Computed values

Formula & Space group & Case & Theory & Result \\
\hline
Ca2(Se2O5)(SeO3) & P-1 & H in an interstitial position (H_i), defect formation energy minimized over growth conditions & r2SCAN with HSE06 band edges & E_form at the VBM (q = +1) -1.83 eV; E_form at the VBM (q = 0) 1.40 eV; E_form at the VBM (q = -1) 4.39 eV \\
MnAl2 & Cmcm & - & r2SCAN & d ln μ/d ln V of the magnetic moment μ 1.30; bulk modulus (K) 101 GPa \\